Simulation summary

Formula & Space group & Case & Method & Remark & Result \\
\hline
orthorhombic Ca$_3$Cu$_9$Al$_2$ & Immm, orthorhombic & - & r2SCAN & - & density of states at the Fermi energy 0.42 per eV per atom \\
cubic TlHg$_2$PaCl$_6$ & Fm$\bar{3}$m, cubic & - & r2SCAN+rVV10 & - & energy above the ground-state hull 107 meV atom⁻¹; cohesive energy of the solid 3.32 eV atom⁻¹; theoretical density 4.85 g/cc; spin-orbit-corrected formation energy per atom -1.429 eV atom⁻¹ \\
monoclinic Pd$_4$Pt$_5$Cu$_2$ & C2/m, monoclinic & - & r2SCAN & - & real part of the dielectric function at 633 nm -20; ε″(633 nm) 22 \\
Ca3In12Sn & P4/mmm & - & r2SCAN & - & DOS at the Fermi level (SOC included) 0.46 per eV per atom \\
rhombohedral Na$_2$TlCrBr$_6$ & R3, rhombohedral & - & r2SCAN+U+rVV10 & - & ⟨V$_{Bader}$⟩(Na) 9.6 Å³; ⟨V$_{Bader}$⟩(Tl) 32.0 Å³; ⟨V$_{Bader}$⟩(Cr) 10.3 Å³; ⟨V$_{Bader}$⟩(Br) 38.5 Å³ \\
Rh2VTe6 & C2/m & - & r2SCAN+rVV10 & - & magnitude of the V spin magnetic moment with spin-orbit coupling 1.50 μ_B \\
antifluorite Mg$_2$Si & - & interstitial silicon, in the growth environment that most promotes this defect & r2SCAN with HSE06 band edges & further charges may be stable & defect formation energy at the valence band maximum (q = +2) 1.70 eV; defect formation energy at the valence band maximum (q = +1) 2.11 eV; defect formation energy at the valence band maximum (q = 0) 2.67 eV \\
Ba3SrAu4 & Im-3m & neutral Ba vacancy, 32-atom cell & PBEsol & - & D(E) averaged from about 0.4 eV below to about 0.4 eV above E$_F$ 0.675 states/eV per atom \\
orthorhombic RbLiBrCl & Cmcm, orthorhombic & - & HSE06 & - & calculated band gap 5.98 eV \\
tetragonal FrIF$_4$ & I4/mcm, tetragonal & - & r2SCAN & - & basal-plane hole effective mass 50 m_e; hole effective mass along c 20 m_e \\
orthorhombic YNbO$_4$ & Cmc2$_1$, orthorhombic & - & PBEsol & - & lowest optical phonon frequency at Γ (imaginary shown as negative) 75.80 1/cm; one-third of the trace of the high-frequency dielectric tensor 5.190; polarization-averaged long-wavelength refractive index 2.278 \\
tetragonal PtAu$_2$Zn & P4mm, tetragonal & - & r2SCAN & - & absorption cross section per unit volume of a small sphere in water from 400 to 700 nm 25 μm²/μm³; absorption cross section per unit volume of a small sphere in water from 700 to 1350 nm 3.1 μm²/μm³ \\
zircon-type LuPO$_4$ & - & - & r2SCAN & - & ⟨V$_{Bader}$⟩(Lu) 11.2 Å³; ⟨V$_{Bader}$⟩(P) 2.7 Å³; ⟨V$_{Bader}$⟩(O) 13.7 Å³ \\
Si2ON2 & Cmc21 & F on N's site, in the growth that favours it most & r2SCAN with HSE06 band edges & - & defect formation energy at the valence band maximum (q = +2) -1.53 eV; defect formation energy at the valence band maximum (q = +1) 1.28 eV; defect formation energy at the valence band maximum (q = 0) 3.83 eV; defect formation energy at the valence band maximum (q = -1) 8.26 eV; defect formation energy at the valence band maximum (q = -2) 13.00 eV; defect formation energy at the valence band maximum (q = -3) 20.34 eV \\
Ca2CeAgS4 & P2/m & - & PBEsol & - & Ce-site bond length averaged over the 6 nearest neighbours 2.796 angstrom \\
orthorhombic Ra$_2$In$_2$O$_5$ & Ima2, orthorhombic & indium-site tin, 4a site at x = 0, y = 0, z = 0.5, growth conditions giving the lowest defect formation energy & r2SCAN with HSE06 band edges & - & formation energy with the Fermi level at midgap -0.38 eV \\
rhombohedral LuHI & R$\bar{3}$m, rhombohedral & - & HSE06 & - & calculated band gap including spin-orbit coupling 0.00 eV \\
gamma-CuMoO$_4$ & P$\bar{1}$, triclinic & - & r2SCAN & - & averaged Cu self-IFC 198 N/m; averaged Mo self-IFC 751 N/m; averaged O self-IFC 247 N/m \\
rhombohedral CaZrF$_6$ & R$\bar{3}$, rhombohedral & lattice parameters set to CaTiF$_6$ values & HSE06 & - & calculated band gap 9.46 eV \\
orthorhombic (NH$_4$)$_2$TiF$_5$ & Pnma, orthorhombic & - & r2SCAN+U+rVV10 & - & energy above the ground-state hull 0.0 meV atom⁻¹; theoretical density 2.26 g/cc \\
rhombohedral Ni$_3$Cu$_7$ & R$\bar{3}$m, rhombohedral & (0001)-oriented surface, slab: large & r2SCAN & - & Cl adsorption energy (r2SCAN) -1.14 eV; energy of adsorption of OH (r²SCAN meta-GGA) 0.00 eV; E$_{ads}$(Cl) − E$_{ads}$(OH) (r²SCAN) -1.141 eV \\
PrAuSn & P63mc & - & r2SCAN+SOC & The undoped crystal's own electrons and holes change the coefficient by 10 μV/K or more up to 10²⁰ per cm³ at 300 K, up to 10²⁰ at 600 K and up to 10²⁰ at 900 K, and the second set's often at heavier doping and lower temperature too. Those values, of which some even have their sign reversed, hang on the overlap, and on giving electrons and holes the same relaxation time. r2SCAN can close a real gap. In the DFT code and without spin-orbit coupling, HSE06 gives these bands no gap & thermopower S (undoped, a direction, 300 K) -9 μV/K; thermopower S (undoped, a direction, 600 K) -7 μV/K; thermopower S (undoped, a direction, 900 K) -7 μV/K; undoped c-axis Seebeck coefficient at room temperature -73 μV/K; undoped c-axis Seebeck coefficient at 600 K -86 μV/K; undoped c-axis Seebeck coefficient at 900 K -82 μV/K \\
cubic Mn$_3$FeS$_4$ & P$\bar{4}$3m, cubic & - & r2SCAN & - & avg. Bader charge (Mn) 1.18 e; avg. Bader charge (Fe) 0.82 e; avg. Bader charge (S) -1.09 e \\
monolayer Mo$_{0.25}$W$_{0.75}$Te$_2$ stacked on monolayer SnS & - & - & HSE06 with r2SCAN's spin-orbit shift & - & calculated E$_g$(SnS) 2.13 eV; calculated E$_g$(Mo$_{0.25}$W$_{0.75}$Te$_2$) 1.22 eV \\